When NaAlI4 (I-4) is calculated with PET-OMAD-S+D3(BJ) (machine-learned potential), the unit cell volume is 465.6 Å³ and the number of atoms in the cell is 12.
When Ru5Ni (P4/mmm) is calculated with HSE06, the unit cell volume (Z = 1) is 77.05 Å³.
When VMoP2 (P3m1) is calculated with LDA, the unit cell volume (Z = 2) is 106.9 Å³ and the volume per atom is 13.36 Å³.
We ran PBEsol on CoSnO2 (P63/mmc) and found that its unit cell volume is 96.84 Å³ and its number of formula units Z is 2.
We ran r²SCAN on Ti4Cu2O (Fd-3m) and found that its unit cell volume is 1478 Å³ and its number of atoms in the cell is 112.
We ran r2SCAN+D3(BJ) on TaReS3Se (P3m1) and found that its unit cell volume (6 atoms) is 115.6 Å³.
When Li2Al2SeTe3 (P3m1) is calculated with rVV10, the unit cell volume is 232.9 Å³ and the number of atoms in the cell is 8.
When HgZnSe2 (R3m) is calculated with Stillinger-Weber (force field), the unit cell volume (hexagonal axes) is 303.3 Å³ and the number of formula units Z is 3.
We ran r²SCAN on Mg2ZnO3 (Immm) and found that its unit cell volume is 113.3 Å³ and its number of formula units Z is 2.
When Ti4GeN2 (P63/mmc) is calculated with r²SCAN, the unit cell volume (14 atoms) is 175.7 Å³ and the volume per atom is 12.55 Å³.
When CrO2 (R3m) is calculated with LDA, the unit cell volume (hexagonal axes) is 80.37 Å³ and the number of formula units Z is 3.
When lanthanum ultraphosphate (P1) is calculated with r²SCAN, the unit cell volume is 556.4 Å³ and the number of atoms in the cell is 40.